Formula  Symmetry  Method  Result
tetragonal Pt2MnTi  P4/mmm, no. 123  r²SCAN  mass density 13.82 g/cm^3; formation energy with respect to competing phases 18 meV per atom; cohesive energy 5.68 eV per atom; total density of states (TDOS) at EF 0.74 per eV per atom
Mo9Ge  C2/m  GGA-PBEsol  mass density 10.25 g/cm^3; total density of states (TDOS) at EF 0.55 per eV per atom